Computed values

At the DFT-r2SCAN level, SiO2 (space group P6_1) shows a magnetic moment per formula unit of 0.00 μB. At the r2SCAN+rVV10 level, MgCs2GeTe4 (space group C2/c) shows a net magnetic moment of 0.00 μB per formula unit.